First-principles data

Within PET-OMat-S (machine-learned potential), PdAu2AgIn (space group P3m1) is found to have an elastic constant C11 of 116.8 GPa, an elastic constant C12 of 103.9 GPa, an elastic constant C13 of 70.07 GPa, an elastic constant C33 of 146.5 GPa and an elastic constant C44 of 13.07 GPa.

Within MACE-MPA-0+D3(BJ) (machine-learned potential), Cu2CaGeTe4 (space group I-4) is found to have an elastic constant C11 of 46.63 GPa, an elastic constant C12 of 40.34 GPa, an elastic constant C13 of 41.15 GPa, an elastic constant C33 of 46.18 GPa and an elastic constant C44 of -13.65 GPa.

Y3O4Br (space group P4/mmm) was studied in MACE-MPA-0 (machine-learned potential) (remark: doubtful: the cell is unstable against strain in DFT), where its elastic constant C11 equals 187.4 GPa, its elastic constant C12 equals 58.41 GPa, its elastic constant C13 equals 13.76 GPa, its elastic constant C33 equals 77.32 GPa and its elastic constant C44 equals -9.96 GPa.

Within DFT-PBEsol, MoGa6 (space group Fm-3m) (remark: doubtful: the cell is unstable against strain in DFT) is found to have an elastic constant C11 of 134.9 GPa, an elastic constant C12 of 76.24 GPa and an elastic constant C44 of -15.97 GPa.

Be3PbS3Se (space group P3m1) was studied in BLYP+U, where its elastic constant C11 equals 111.1 GPa, its elastic constant C12 equals 32.69 GPa, its elastic constant C13 equals 25.83 GPa, its elastic constant C33 equals 104.0 GPa and its elastic constant C44 equals -211.2 GPa.

Within PET-OMat-S (machine-learned potential), FeCoPb (space group P63/mmc) is found to have an elastic constant C11 of 87.35 GPa, an elastic constant C12 of 176.7 GPa, an elastic constant C13 of 40.30 GPa, an elastic constant C33 of 200.3 GPa and an elastic constant C44 of 13.42 GPa.

LiICl2 (space group P63/mmc) was studied in PET-OMat-S (machine-learned potential) (remark: doubtful: the cell is unstable against strain in DFT), where its elastic constant C11 equals 19.22 GPa, its elastic constant C12 equals 10.87 GPa, its elastic constant C13 equals 11.52 GPa, its elastic constant C33 equals 85.15 GPa and its elastic constant C44 equals -0.04 GPa.

Ti2AgGa (space group Fm-3m) was studied in DFT-PBEsol (remark: doubtful: the cell is unstable against strain in DFT), where its elastic constant C11 equals 127.4 GPa, its elastic constant C12 equals 133.6 GPa and its elastic constant C44 equals 77.87 GPa.